DFT results

Within r2SCAN, the (010) surface plane of ZrNb2CN2 [Immm, orthorhombic] (film 9.0 angstroms in thickness) is found to have a surface energy per unit area of 1.5 J m-2.

The (111) surface plane of chalcopyrite CuGaTe2 was studied in r2SCAN (remark: may be polar), where its surface energy per unit area equals 0.5 J m-2.